Calculated properties

[r2SCAN] BaCuAu (space group P6₃/mmc, No. 194): cell volume (6 atoms) = 158.9 Å³
[PET-OMat-S+D3(BJ) (machine-learned potential)] Janus SnSSe (space group P3m1): cell volume = 72.67 Å³, number of atoms in the cell = 3
[r2SCAN] Ni₃AuCu₂Sn₂ (space group Pm, No. 6): cell volume (Z = 1) = 112.3 Å³
[LDA] HfZr₃O₈ (space group P4̄m2, No. 115): cell volume = 128.9 Å³, number of formula units Z = 1, volume per atom = 10.74 Å³
[r2SCAN] KTi₂O₂N (space group P3̄m1, No. 164): cell volume (6 atoms) = 67.74 Å³
[PBEsol] VSe₂ (space group Pnma, No. 62): cell volume = 206.8 Å³, number of formula units Z = 4
[r2SCAN] LiCa₂RhN₂ (space group Pmmm, No. 47): cell volume (Z = 1) = 97.20 Å³
[PBEsol] Pt₃Si (space group I4/mcm, No. 140): cell volume (16 atoms) = 231.9 Å³
[r2SCAN] La₂Cu₄InAl₃ (space group P4̄m2, No. 115): cell volume = 194.2 Å³, number of formula units Z = 1
[r2SCAN] NiCu4 (space group R-3m): cell volume (hexagonal axes, 15 atoms) = 168.0 Å³
[MACE-MPA-0 (machine-learned potential)] CsAlO₂ (space group Fd3̄m, No. 227): cell volume = 554.9 Å³, number of atoms in the cell = 32, volume per atom = 17.34 Å³
[r2SCAN] Nb₄Co₄Si₇ (space group I4/mmm, No. 139): cell volume (Z = 4) = 771.6 Å³, volume per atom = 12.86 Å³
[PBE] PbGe3 (space group Cmcm): cell volume = 455.0 Å³, number of atoms in the cell = 16, volume per atom = 28.44 Å³
[r2SCAN] AlTaO₄ (space group Cmmm, No. 65): cell volume = 123.8 Å³, number of formula units Z = 2
[r2SCAN] RhPdSi₂ (space group P2₁/m, No. 11): cell volume (Z = 4) = 228.3 Å³, volume per atom = 14.27 Å³
[PBEsol] Tl₃NbO₄ (space group Imm2, No. 44): cell volume = 333.6 Å³, number of atoms in the cell = 16